Simulation summary

Q: What does DFT (LDA) give for In3GaAs3Bi (P4/mmm)?
A: The conventional cell volume (Z = 1) is 184.3 Å³.

Q: What does PET-MAD-S 1.6 (machine-learned potential) give for AlGa<sub>3</sub>P<sub>3</sub>Sb (Pmm2)?
A: The unit cell volume is 178.1 Å³ and the number of atoms in the cell is 8.

Task: estimate the OFR2 result for Pb (Pm-3n).
Answer: volume of the conventional unit cell (8 atoms) 245.9 Å³

Q: What does MACE-MPA-0 (machine-learned potential) give for GaInSe<sub>2</sub> (C2/c)?
A: The unit cell volume is 452.7 Å³ and the number of formula units Z is 4.

Task: estimate the DFT-r2SCAN result for Mn2Fe5AuN7 (R3m).
Answer: volume of the unit cell (hexagonal axes, 45 atoms) 510.8 Å³

Task: estimate the DFT-r2SCAN result for Ni<sub>2</sub>LaP<sub>4</sub> (I4/mmm).
Answer: unit cell volume (14 atoms) 233.1 Å³ and volume per atom 16.65 Å³

Task: estimate the DFT-r2SCAN result for RuAlBaO<sub>6</sub> (P312).
Answer: cell volume 125.8 Å³ and number of formula units Z 1

Q: What does DFT-r2SCAN give for Al2S3 (Pbcn)?
A: The unit cell volume (20 atoms) is 337.0 Å³ and the volume per atom is 16.85 Å³.